DFT results

compound; space group; functional; remark; result
InMgSc₂; Fm-3m; HSE03; -; "unit-cell volume (16 atoms) 358.2 Å³; volume per atom 22.39 Å³"
sodium; Im-3m; SevenNet-0 (machine-learned potential); -; "volume of the unit cell 74.35 Å³; number of atoms in the cell 2"
FeMg₃Pt₁₂; P4/mmm; r2SCAN meta-GGA; -; "cell volume 240.5 Å³; number of atoms in the cell 16; volume per atom 15.03 Å³"
ZnCdN12; P1; PET-OMAD-S (machine-learned potential); -; "volume of the conventional unit cell 217.0 Å³; number of formula units Z 1"
CoSbO4; Imma; vdW-DF; -; "volume of the unit cell (Z = 4) 320.1 Å³; volume per atom 13.34 Å³"
MoO₉W₂; Cmmm; DFT (PBEsol); -; "unit-cell volume 358.5 Å³; number of formula units Z 2; volume per atom 14.94 Å³"
Cu₃Sb₂Sr; C2/m; r2SCAN meta-GGA; -; volume of the conventional unit cell (24 atoms) 507.4 Å³
CSi₃; P-4m2; Tersoff (force field); doubtful: it relaxed to a cell whose proportions differ from the given one's by over 8%; cell volume (4 atoms) 56.83 Å³